Calculated properties

tetragonal BaGe2IrRu (I-4m2, #119) was studied in PBEsol+SOC, where its resistivity at 300 K equals 23.0 μΩ cm. orthorhombic Cu2VW (Cmmm, #65) was studied in GGA-PBEsol, where its resistivity at 300 K equals 21.8 μΩ cm. tetragonal Al4Au3GaLa2 (P-4m2, #115) was studied in r²SCAN, where its resistivity at 300 K equals 20.0 μΩ cm. Within r²SCAN, orthorhombic In2Mg5 (Ibam, #72) is found to have a resistivity at 300 K of 15.0 μΩ cm. Within GGA-PBEsol, orthorhombic HfPd2 (Fddd, #70) is found to have a resistivity at 300 K of 16.3 μΩ cm. Within GGA-PBEsol, tetragonal AgGaPdPt (P4mm, #99) (on the lattice of PtPdAgAl) is found to have a resistivity at 300 K of 4.3 μΩ cm. Within GGA-PBEsol, EuPdTl2 (Cmcm) is found to have a resistivity at 300 K of 26.0 μΩ cm. Within r²SCAN, tetragonal CTiV (I41md, #109) is found to have a resistivity at 300 K of 60.0 μΩ cm. tetragonal CaCo2P2 (I4/mmm, #139) was studied in GGA-PBEsol, where its resistivity at 300 K equals 20.0 μΩ cm. Within r²SCAN, tetragonal MoNb6Pd (I4/mmm, #139) is found to have a resistivity at 300 K of 23.0 μΩ cm. Rh3Cu (P4/mmm) was studied in GGA-PBEsol, where its resistivity at 300 K equals 6.0 μΩ cm. tetragonal AgCuV3 (I4mm, #107) was studied in GGA-PBEsol, where its resistivity at 300 K equals 39.2 μΩ cm.